| Compound | Method | Result |
|---|---|---|
| Fdd2 PtF₄ (010)/Fm-3m RbF (100) heterostructure | r2SCAN+rVV10 with HSE06 band edges | hole barrier from PtF₄ into RbF -1.34 eV; electron barrier from RbF into PtF₄ -5.78 eV |
| P-4m2 AlInAs2(001) [zincblende (100)] on C2/c CaGa4O7(100) | r2SCAN+rVV10 with HSE06 band edges | hole barrier from AlInAs₂ into CaGa₄O₇ 2.30 eV |